Simulation summary

Sc5GaN6 (P-6m2) / GGA-PBEsol / volume of the conventional unit cell 153.6 Å³ / number of atoms in the cell 12
ScVO4 (Cmcm) / r2SCAN+U / volume of the unit cell 312.5 Å³ / number of atoms in the cell 24
YRhZn11 (C2/m) / r²SCAN / unit cell volume (26 atoms) 393.9 Å³
Sn2HfGeN4 (Cm) / HSE / unit cell volume (16 atoms) 245.1 Å³
Li12Cu5Al3 (Pmm2) / GGA-PBE / cell volume 312.8 Å³ / number of formula units Z 1
WMo (Cmme) / PET-OMat-S (machine-learned potential) / volume of the unit cell 127.9 Å³ / number of formula units Z 4
Zr3Fe2Cu (Cmmm) / EAM (force field) / cell volume (12 atoms) 189.8 Å³ / volume per atom 15.82 Å³
KLaTe4 (P4/nbm) / r2SCAN+rVV10 / unit cell volume 426.7 Å³ / number of formula units Z 2
C15 TiCo2 / MS-PBEl / unit cell volume 284.9 Å³ / number of formula units Z 8
hexagonal boron nitride / GFN1-xTB (tight binding) / conventional cell volume 36.76 Å³ / number of atoms in the cell 4
ZrTiSiGe (Pmmm) / GGA-PBE / conventional cell volume 69.33 Å³ / number of formula units Z 1
LaRu2BGe2 (P4/mmm) / SOGGA / unit cell volume (6 atoms) 95.08 Å³
TiGeO4 (F-43m) / SevenNet-l3i5+D3(BJ) (machine-learned potential) / cell volume V 552.0 Å³ / number of formula units Z 4
lutetium oxyselenide (P-3m1) / GGA-PBE / unit-cell volume 82.75 Å³ / number of formula units Z 1 / volume per atom 16.55 Å³
Cu4CoSn2S7 (C2) / PET-OMat-S+D3(BJ) (machine-learned potential) (remark: not the ground state) / unit cell volume 539.1 Å³ / number of atoms in the cell 28
zinc-blende BeS (F-43m) / r²SCAN / cell volume (Z = 4) 115.9 Å³
In4NSb2As (Pm) / GAM / volume of the conventional unit cell 241.0 Å³ / number of atoms in the cell 8
scheelite-type strontium tungstate / GGA-PBEsol / unit cell volume 346.1 Å³ / number of atoms in the cell 24 / volume per atom 14.42 Å³
YLuO3 (P3m1) / GGA-PBEsol / volume of the unit cell (5 atoms) 64.28 Å³
KZn2Po2 (P-1) / r²SCAN / unit cell volume (10 atoms) 331.7 Å³ / volume per atom 33.17 Å³
Ca2Rh3Zn (R-3m) / r²SCAN / cell volume (hexagonal axes, 18 atoms) 318.7 Å³
Sc5AsSe4 (I4/m) / r²SCAN / cell volume 408.4 Å³ / number of atoms in the cell 20
silver ferrite (R-3m) / GGA-PBEsol / conventional cell volume (hexagonal axes) 129.7 Å³ / number of atoms in the cell 12
β-Bi2Pd / r2SCAN+rVV10 / cell volume V 148.4 Å³ / number of formula units Z 2 / volume per atom 24.73 Å³